First-principles data

* Co4 Ni4 Pt5 (I4/m): DFT-r2SCAN mean Bader basin volume (Co) 10.1 Å³, mean Bader basin volume (Ni) 10.8 Å³, mean Bader basin volume (Pt) 16.3 Å³